| Formula | Space group | Case | Method | Result |
|---|---|---|---|---|
| NiTiF6 | R-3 | - | r2SCAN+U | net spin moment 0.00 μ_B/atom |
| Ba2Ta2O7 | Fd-3m | - | DFT (r2SCAN) | net spin moment 0.00 μ_B/atom |
| Ba4Zn3Ga5 | P-6m2 | - | DFT (r2SCAN) | μ_0M 0.004 T; spin polarization P at the Fermi energy -8 % |
| Sn2S3Se | C2/m | 2D sheet, 1 layer | r2SCAN+D3(BJ) | cleavage energy 0.28 J/m2 |